With PET-OMAD-S (machine-learned potential), we obtain for Ag₂TiSSe₂ [No. 36] a lowest optical-branch frequency at the BZ center (negative for an imaginary mode) of 31.28 1/cm.
With r2SCAN, we obtain for Y2AuZn3 [Fmmm] a calculated band gap with SOC of 0.00 eV.